monoclinic ordered BeSiAs$_{1.5}$P$_{0.5}$ (C2) was studied in r2SCAN shifted to the HSE06 gap, where its refractive index at 589 nm (at 46° from c) equals 3.27, its refractive index at 589 nm (along b) equals 3.29 and its refractive index at 589 nm (at 19° from a) equals 3.32.
monoclinic Cs$_3$PuCl$_7$ (Cm) was studied in r2SCAN+rVV10 shifted to the HSE06 gap, where its refractive index at 589 nm (at 20° from a) equals 1.74, its refractive index at 589 nm (along b) equals 1.74 and its refractive index at 589 nm (at 41° from c) equals 1.80.